radium mercury oxide (RaHgO2) (#166)
functional: r²SCAN+rVV10
energy separation between the two highest valence bands: 0.00 eV

r-BS (R-3m)
functional: r²SCAN+rVV10
energy separation between the two highest valence bands: 1.72 eV

K2CaCr2O8·2H2O (#2)
functional: DFT-r2SCAN
energy separation between the two highest valence bands: 0.00 eV

beta-Cu4BaS3
functional: DFT-r2SCAN
energy separation between the two highest valence bands: 0.34 eV

barium tin sulfide (BaSn2S3) (#6)
functional: r²SCAN+rVV10
energy separation between the two highest valence bands: 0.37 eV

rubidium lead fluoride (RbPb2F5) (#71)
functional: DFT-r2SCAN
energy separation between the two highest valence bands: 0.39 eV

InNaP2S6 (#43)
functional: r²SCAN+rVV10
energy separation between the two highest valence bands: 0.00 eV

YLa2SbO7 (#74)
functional: DFT-r2SCAN
energy separation between the two highest valence bands: 0.22 eV

promethium cobalt hydride (PmCoH6) (#166)
functional: DFT-r2SCAN
energy separation between the two highest valence bands: 0.00 eV

Ga4SiO8 (C2/m)
functional: DFT-r2SCAN
energy separation between the two highest valence bands: 0.34 eV

Rb2SiF6 (#225)
functional: DFT-r2SCAN
energy separation between the two highest valence bands: 0.00 eV

C11H11FN2O (#4)
functional: r²SCAN+rVV10
energy separation between the two highest valence bands: 0.00 eV

RaCO3 (Pnma)
functional: DFT-r2SCAN
energy separation between the two highest valence bands: 0.00 eV

pseudowollastonite-type YSiO2N (#15)
functional: DFT-r2SCAN
energy separation between the two highest valence bands: 0.00 eV

MgKBO3 (#198)
functional: DFT-r2SCAN
energy separation between the two highest valence bands: 0.00 eV

CaSb2O4 (P42/mbc)
functional: DFT-r2SCAN
energy separation between the two highest valence bands: 0.00 eV

GaZn2PN4 (#82)
functional: DFT-r2SCAN
energy separation between the two highest valence bands: 0.95 eV

M-Nb2O5
functional: DFT-r2SCAN
energy separation between the two highest valence bands: 0.02 eV

C10H4N2S2 (#2)
functional: r²SCAN+rVV10
energy separation between the two highest valence bands: 1.29 eV

AlBiSCl4 (#82)
functional: r²SCAN+rVV10
energy separation between the two highest valence bands: 0.00 eV

CsBiSeS (R3m)
functional: r²SCAN+rVV10
energy separation between the two highest valence bands: 0.47 eV

Ca2InNbO6 (P21/c)
functional: DFT-r2SCAN
energy separation between the two highest valence bands: 0.00 eV

RbAsP2O8 (#147)
functional: DFT-r2SCAN
energy separation between the two highest valence bands: 0.00 eV

FrGeH3 (#31)
functional: r²SCAN+rVV10
energy separation between the two highest valence bands: 0.85 eV